Simulation summary

Calculations on Cl₂FK (space group R3m) with r2SCAN+rVV10 yield a net magnetic moment per formula unit of 0.00 μB.
With r²SCAN, we obtain for AlBS3 (space group Cmc21) a net magnetic moment per formula unit of 0.00 μB.
Calculations on Au₂Ge₂Sm (space group I4/mmm) with GGA-PBEsol (remark: other calculations of this phase find no net moment) yield a net moment of 5.73 μB per formula unit.
Calculations on BN₃Zn₃ (space group I4̄3m) with r²SCAN yield a net moment per formula unit of 0.00 μB.